Crystal, Symmetry, System, Theory, Remark, Result
LaHCl2, P6_3/mmc, -, r2SCAN+rVV10, -, interlayer sliding barrier 1.34 meV/Å²; interlayer sliding barrier (at the harder gap if there are two) 1.34 meV/Å²
CuPdHfY, F-43m, -, optB88-vdW, -, volume 19 Å³ per atom
PdSrO3, Cmcm, -, r2SCAN, -, largest phonon frequency in the Brillouin zone 618 1/cm; zone-center wavenumber ν_LO of the highest longitudinal mode 618 1/cm; average phonon wavenumber 342 1/cm; equivalent Debye temperature for the first phonon frequency moment 656 K; largest gap in the phonon spectrum 0 1/cm; energy of zero-point lattice vibrations 63.6 meV/atom
NaLiGeWN4, I-4, -, r2SCAN, -, shear modulus G 47 GPa; E-modulus 124 GPa
Ag2CaS2, P-3m1, n-type carriers, HSE06 with spin–orbit coupling, -, peak relaxation-time-normalized power factor at 300 K 1.9 ×10¹⁰ W/(m K² s); peak relaxation-time-normalized power factor at 600 K 5.2 ×10¹⁰ W/(m K² s); peak relaxation-time-normalized power factor at 900 K 9.3 ×10¹⁰ W/(m K² s)
Ca3Ni2Si7, Cmmm, -, r2SCAN, -, resistivity–mean free path product along the worst axis 33.4 ×10⁻¹⁶ Ω m²
Na2In2(HPO4)4·H2O, P-1, -, r2SCAN, -, hole effective mass at 6° from the c axis 4.5 mₑ; hole mass along an axis tilted 27° from [11−1] 36 mₑ
AuPt3, Cmmm, -, TM, -, volume 16 Å³ per atom
Ga2AlAs3, Pmm2, -, PBEsol, -, lowest zone-centre optic mode frequency (negative when imaginary) 55.61 1/cm; average κ_L at 300 K 27.53 W/m-K; direction-averaged lattice contribution to the thermal conductivity at 300 K with every element isotopically pure 27.87 W/m-K
Pt2SrO6, P-31m, at a temperature of 600 K, r2SCAN, -, median free path of the heat carriers 11 nm; median velocity of the phonons responsible for heat conduction 2.2 km s⁻¹; median phonon scattering time for heat-carrying modes 4.9 ps
Cs3Rb2PuF9, P-3m1, -, r2SCAN+U, -, EFG tensor eigenvalue V_zz for Rb -0.033 ×10²¹ V/m²; asymmetry parameter η of the Rb EFG tensor 0.00; modulus of the rubidium nuclear quadrupole coupling e²Qq/h 0.107 MHz; highest ν_NQR(Rb) 0.053 MHz
MgCu2O4, Fd-3m, -, r2SCAN, -, avg. spin mag. moment per Cu (own + induced) 2 Bohr magnetons
Mn, Pm-3n, -, SCAN+rVV10, -, average DOS within approximately ±0.2 eV of the Fermi level 1.618 states/eV per atom
C17H15BrF3NO3, P2_1, -, r2SCAN+rVV10, -, distance to the convex hull 338 meV/atom; cohesive energy E_c 4.87 eV/atom; crystal density 1.67 g/cm³
YLaS3, Pnma, -, r2SCAN+rVV10, -, volume 25 Å³ per atom
VZrHfS6, R3, "isolated sheet, thickness of 2 layers", HSE06+D3(BJ), doubtful, theoretical band gap 0.8 eV